Calculated properties

When electron transport in tetragonal BaSeS2 (space group P-421m) is calculated with r2SCAN + spin-orbit coupling, the peak thermoelectric power factor per relaxation time at 300 K is 8.4 ×10¹⁰ W/(m K² s), the peak thermoelectric power factor per relaxation time at 600 K is 25 ×10¹⁰ W/(m K² s) and the peak thermoelectric power factor per relaxation time at 900 K is 42 ×10¹⁰ W/(m K² s).